Computed values

Calculations on tetragonal MgAuCd (I4mm) with DFT (PBEsol) yield a cell volume V (6 atoms) of 110.0 Å³ and a volume per atom of 18.34 Å³. With r2SCAN meta-GGA, we obtain for TiMoZn4 (F-43m) a cell volume V (Z = 4) of 336.9 Å³ and a volume per atom of 14.04 Å³. With PW91, we obtain for AlBN2 (P-4m2) a cell volume V (4 atoms) of 32.80 Å³. With r2SCAN meta-GGA, we obtain for orthorhombic YMnO$_3$ (Pnma) a cell volume V of 226.0 Å³ and a number of formula units Z of 4. Calculations on Cu2HgS2 (Amm2) with r2SCAN meta-GGA yield a cell volume V of 382.0 Å³, a number of atoms in the cell of 20 and a volume per atom of 19.10 Å³. With DFT (PBEsol), we obtain for monoclinic In$_4$SSe (C2/m) a cell volume V of 304.5 Å³ and a number of formula units Z of 2. Calculations on monoclinic Cu$_2$BeSiSe$_2$S$_2$ (Pc) with HSE06 hybrid DFT yield a cell volume V of 293.0 Å³ and a number of atoms in the cell of 16. With DFT (PBEsol), we obtain for cubic Ge$_3$TaC (Pm$\bar{3}$m) a cell volume V (Z = 1) of 75.11 Å³. Calculations on half-Heusler YbPtSb with LAK yield a cell volume V of 293.9 Å³ and a number of atoms in the cell of 12. With r2SCAN meta-GGA, we obtain for orthorhombic BaTiP$_2$ (Cmme) a cell volume V (32 atoms) of 827.2 Å³. Calculations on orthorhombic Lu$_2$ZrO$_5$ (Cmcm) with r2SCAN meta-GGA yield a cell volume V (Z = 4) of 478.4 Å³ and a volume per atom of 14.95 Å³. Calculations on monoclinic Hf$_2$PtAu (P2$_1$/m) with r2SCAN meta-GGA yield a cell volume V of 154.3 Å³, a number of atoms in the cell of 8 and a volume per atom of 19.29 Å³. With PET-OMat-S (machine-learned potential), we obtain for AlB2-type WB$_2$ (P6/mmm) a cell volume V of 26.75 Å³ and a number of formula units Z of 1. With DFT (PBEsol), we obtain for stishovite (SiO$_2$) a cell volume V (6 atoms) of 47.20 Å³ and a volume per atom of 7.867 Å³. Calculations on triclinic Ac$_2$NiNpO$_8$ (P$\bar{1}$) with r2SCAN+U yield a cell volume V (12 atoms) of 180.4 Å³. Calculations on hexagonal Ba$_3$Ag$_4$S$_5$ (P6$_3$/mmc) with r2SCAN+rVV10 yield a cell volume V of 601.9 Å³ and a number of formula units Z of 2.